Computed values

r²SCAN gives Sr4AuIn3 (space group P4/mmm) a cell volume (Z = 1) of 255.1 Å³. r2SCAN+rVV10 gives the sodium thallium lead chloride Na2TlPbCl6 (space group R3, no. 146) a cell volume (hexagonal axes) of 822.6 Å³ and a number of formula units Z of 3. r2SCAN+rVV10 predicts that intermetallic Cs4HgBi2 (space group P2_1/m, no. 11) has a cell volume of 684.9 Å³, a number of formula units Z of 2 and a volume per atom of 48.92 Å³. GGA-PBEsol gives BeHg3S2Te2 (space group Cm, no. 8) a cell volume of 424.7 Å³ and a number of atoms in the cell of 16.